Q: What does r2SCAN+rVV10 give for CrNbSSe4 (P21/m) (at T = 300 K) (remark: metallic, and in good metals electrons carry most of the heat; the lattice part leaves out scattering by electrons, so may be too high)?
A: The intragranular κ_lat along the a axis (grain size 100 nm) is 1.1 W/m-K, the intragranular κ_lat along the b axis (grain size 100 nm) is 8.6 W/m-K and the phonon thermal conductivity in the c direction inside one 100 nm grain is 2.3 W/m-K.